compound	symmetry	system	theory	remark	result
orthorhombic Ba3Ge5	No. 63	-	DFT-r2SCAN	-	atomic volume 29.2 A^3/atom
tetragonal Cu2SrF11	No. 140	-	DFT-r2SCAN	-	calculated E_gap 1.01 eV
tetragonal Ag3Pd4	No. 139	-	DFT-r2SCAN	-	plasma frequency 5.93 eV; root-mean-square Fermi velocity 6.34 ×10⁵ m/s; ρ0λ product 9.63 ×10⁻¹⁶ Ω m²; lowest free-carrier plasma energy 5.38 eV; maximum plasma frequency 6.18 eV; product of bulk resistivity and mean free path (ρ0λ) along the optimal axis 8.35 ×10⁻¹⁶ Ω m²
SrMg2Bi2(0001) on top of SnO2(101), coincidence cell 3	-	-	r2SCAN+rVV10 with HSE06 band edges	-	valence band lineup (film measured from the substrate) 3.26 eV; conduction band lineup (film measured from the substrate) 0.970 eV
monoclinic CuSbBO5	No. 15	-	r2SCAN shifted to the HSE06 gap	-	energy at which direct absorption first reaches 1 per micrometre 3.69 eV; calculated offset of the absorption onset above the band gap 0.08 eV; energy at which direct absorption first reaches 10 per micrometre 3.72 eV; absorption coefficient at 589 nm from direct transitions 0.00 per μm; ideal PCE at 0.5 μm absorber thickness (direct transitions only) 0.6 %
monoclinic Ga2Zn7Ge3O16	No. 3	-	DFT-r2SCAN	-	incompressibility 189 GPa
orthorhombic C11H21AuCl4N2	No. 36	-	DFT-HSE06	-	calculated E_gap 2.41 eV
a-Al19.6Hf12Si6O56.1N6.2	-	-	r2SCAN with HSE06's shift	a learned potential made the glass	calculated optical band gap (Tauc) 5.018 eV; index of refraction at 633 nm 1.859
tetragonal TlTa3	No. 123	at 4.5 GPa	DFT (LDA)	-	frequency of the lowest Γ-point optical mode (negative values denote imaginary frequencies) 113.7 cm-1
hexagonal Pt2Ge	No. 194	-	DFT-r2SCAN	-	frequency of the lowest Γ-point optical mode (negative values denote imaginary frequencies) -126.7 cm-1
triclinic C14H8CuP6O2	No. 2	at 3 GPa	HSE06+D3(BJ)	-	density of states within about 0.4 eV of the Fermi energy 0.073 states/eV per atom
monoclinic Cr5InSe8	No. 12	-	DFT-r2SCAN	-	electron effective mass m* 1.20 m₀
tetragonal CrHf2Si2	No. 127	-	SOGGA	doubtful: it includes the strain energy of another functional's geometry	E_f -0.74 eV per atom
orthorhombic UAuCsTe3	No. 63	-	r2SCAN+rVV10	-	electron DOS effective mass 3.4 m₀; effective conduction band density of states (300 K) 1.6e+20 cm^-3; energy separation to the next conduction band of the same spin 0.14 eV; effective mass of a hole (m*h) 4.8 m₀; hole DOS effective mass 7.1 m₀; effective density of states in the valence band at room temperature 4.8e+20 cm^-3
rhombohedral ordered In0.625Al0.375P0.5Sb0.5	No. 160	-0.8% biaxial strain in the (0001) plane	DFT-PBEsol	-	strain energy 1.306 meV per atom; mean in-plane stress σ∥ (positive = tensile) -0.951 GPa
monoclinic TiCdCu2STe3	No. 8	-	SevenNet-0 (machine-learned potential)	-	frequency of the lowest Γ-point optical mode (negative values denote imaginary frequencies) 34.29 cm-1
tetragonal Rh3Mn2Cd	No. 123	-	DFT-PBEsol	-	atomic volume 14.2 A^3/atom
SnGe3Se3Te	Amm2	-	DFT-HSE06	-	atomic volume 25.0 A^3/atom
O1-NiO2	No. 164	gadolinium on the nickel site (Gd_{Ni})	r2SCAN+rVV10 with HSE06 band edges	4f levels left out	(2+/1+) double donor level above the valence band 1.15 eV; (2+/1+) double donor level below the conduction band 1.33 eV; (1+/0) donor level above the valence band 1.65 eV; (1+/0) donor level below the conduction band 0.83 eV; (0/1-) acceptor level above the valence band 1.66 eV; (0/1-) acceptor level below the conduction band 0.82 eV
rhombohedral Ni2S3	No. 167	-	DFT-r2SCAN	-	principal component of the electric field gradient at the nickel site -0.40 ×10²¹ V/m²; η of the EFG at Ni 0.00; absolute value of the nuclear quadrupole coupling constant of nickel 1.55 MHz; highest nuclear quadrupole resonance frequency of nickel 0.776 MHz; principal component of the electric field gradient at the sulfur site -7.80 ×10²¹ V/m²; η of the EFG at S 0.04
monoclinic RhNiSe4	No. 10	-	r2SCAN+rVV10	-	worst-axis ρ0λ 33.6 ×10⁻¹⁶ Ω m²
cubic BiIrZr	No. 216	-	DFT-PBEsol	-	electron effective mass m* 0.07 m₀
wollastonite-1A (CaSiO3)	-	-	DFT-r2SCAN	-	nearest-neighbour Si–O distance 1.59 Å; nearest-neighbour Ca–O distance 2.27 Å
Al6B	Cmcm	-	DFT-r2SCAN	-	theoretical density 2.80 g/cm^3; decomposition energy ΔEd (compound minus competing phases) 97 meV per atom; E_coh 3.88 eV per atom; DOS at the Fermi level 0.34 per eV per atom
zinc blende GaP	No. 216	complex formed by zinc on the gallium site and oxygen on the phosphorus site (Zn_{Ga}–O_{P})	DFT-r2SCAN	-	(0/2-) transition level above the valence band 1.65 eV
tetragonal CrGeMoO6	No. 102	-	r2SCAN+U and HSE06	-	strongest IR peak position 449 cm-1; highest infrared intensity among the vibrational modes 3209 km/mol; summed IR intensity ΣI_IR 11497 km/mol; highest LO frequency of the IR-active modes 807 cm-1
tetragonal In2Pt9Sc	No. 123	-	DFT-r2SCAN	-	stiffness matrix element C11 299 GPa; stiffness matrix element C12 179 GPa; stiffness matrix element C13 180 GPa; stiffness matrix element C33 295 GPa; stiffness matrix element C44 92.5 GPa; stiffness matrix element C66 95.4 GPa
orthorhombic BiSnInLa	No. 47	-	r2SCAN+rVV10	-	stiffness matrix element C11 86.0 GPa; stiffness matrix element C12 46.2 GPa; stiffness matrix element C13 45.4 GPa; stiffness matrix element C22 82.0 GPa; stiffness matrix element C23 43.8 GPa; stiffness matrix element C33 82.3 GPa
tetragonal NbHf4C4	No. 87	-1% biaxial strain in the (001) plane	DFT-r2SCAN	-	out-of-plane strain ε⊥ for the (001) orientation 0.682 %
rhombohedral Ga2SrP2	No. 166	-	r2SCAN + spin-orbit coupling	The undoped crystal's own electrons and holes change the coefficient by 10 μV/K or more up to 10¹⁸ per cm³ at 600 K and up to 10¹⁹ at 900 K, and the second set's often at heavier doping and lower temperature too. Those values hang on the gap, and on giving electrons and holes the same relaxation time. r2SCAN usually makes a gap too narrow. HSE06 gives these bands a gap of 0.56 eV	Seebeck coefficient at zero doping and 300 K with 1/τ(E) ∝ DOS(E) 489 uV/K; Seebeck coefficient at zero doping and 600 K with 1/τ(E) ∝ DOS(E) 255 uV/K; Seebeck coefficient at zero doping and 900 K with 1/τ(E) ∝ DOS(E) 179 uV/K
monoclinic Cu2Ra2O3	No. 12	-	DFT-r2SCAN	-	average Bader charge of Ra 1.55 e; average Bader charge of Cu 0.44 e; average Bader charge of O -1.33 e
Rb3Cu2F6	I4/mmm	-	r2SCAN+U	-	R at λ = 450 nm 4 %; R at λ = 550 nm 4 %; R at λ = 633 nm 3 %; R at λ = 650 nm 3 %